crystal  symmetry  functional  remark  total magnetic moment [μB/formula unit]
Ti<sub>2</sub>AgIn  P4/mmm, no. 123  MS-PBEl  another spin order may be lower  2.30
CuCd<sub>2</sub>Se<sub>2</sub>I  P3m1, no. 156  DFT-r2SCAN  -  0.00
PbV<sub>4</sub>O<sub>9</sub>  P4/n, no. 85  r²SCAN+U  -  0.00
FeSO<sub>4</sub>  Pnma, no. 62  r²SCAN+U  -  0.00
Mn<sub>3</sub>Co<sub>4</sub>Ga  I4/mmm, no. 139  DFT-r2SCAN  -  12.15
LiNbO2  Cm  DFT-r2SCAN  -  0.00
Zr<sub>2</sub>TiTc<sub>2</sub>  I4/mmm, no. 139  DFT (LDA)  -  0.00
Cu<sub>2</sub>MgO<sub>4</sub>  I4<sub>1</sub>/a, no. 88  DFT-r2SCAN  -  0.00
PbP<sub>2</sub>O<sub>6</sub>  P2<sub>1</sub>/c, no. 14  DFT-r2SCAN  -  0.00
Ca<sub>7</sub>Ag<sub>4</sub>Si<sub>4</sub>  Immm, no. 71  DFT-r2SCAN  -  0.00
V4GaS8  F-43m  DFT-r2SCAN  -  5.00
Ba<sub>2</sub>Mn<sub>2</sub>As<sub>2</sub>O  P6<sub>3</sub>/mmc, no. 194  DFT-r2SCAN  not the ground state  9.99
PtCd  P4/mmm  DFT-PBE  -  0.00
Na<sub>3</sub>In<sub>3</sub>CrBr<sub>8</sub>  C2/m, no. 12  r²SCAN+U+rVV10  -  4.00
LaF<sub>3</sub>  Fm-3m, no. 225  DFT-r2SCAN  -  0.00
La<sub>2</sub>MgPtO<sub>6</sub>  P2<sub>1</sub>/c, no. 14  DFT-r2SCAN  -  0.00
Mg<sub>5</sub>MnSe<sub>6</sub>  C2/m, no. 12  DFT-r2SCAN  -  0.00
Ge2As2Te5  P-3m1  r²SCAN+rVV10  -  0.00
TiCrGe  Pnma, no. 62  DFT-r2SCAN  -  0.00
CdBeSiTe<sub>4</sub>  I-4, no. 82  HSE06+D3  -  0.00
B2 NiMn  Pm-3m  DFT-PBEsol  -  4.31
CsGa<sub>7</sub>  R-3m, no. 166  DFT-r2SCAN  -  0.00
CdZn<sub>15</sub>  P-6m2, no. 187  r²SCAN+rVV10  -  0.00
CdNiO<sub>2</sub>  R-3m, no. 166  DFT-r2SCAN  -  0.00
NiMn<sub>2</sub>GeO<sub>6</sub>  R-3, no. 148  r²SCAN+rVV10  -  0.00
Nb<sub>14</sub>BeAl<sub>6</sub>C<sub>7</sub>  P6<sub>3</sub>/m, no. 176  DFT-PBEsol  -  0.00
Ba<sub>4</sub>CaMgH<sub>12</sub>  P-3m1, no. 164  PBE0  -  0.00
Mn2Fe3  Fmmm  DFT-r2SCAN  another spin order may be lower  8.75
GaAl<sub>3</sub>Te<sub>6</sub>  P1, no. 1  r²SCAN+rVV10  -  0.00
CuTeSeCl  P21/c  r²SCAN+D4  -  0.00
Sr7Cu8ZnO16  Fmm2  r²SCAN+U  -  0.00
Ag<sub>2</sub>TeS<sub>3</sub>  Cc, no. 9  DFT-r2SCAN  -  0.00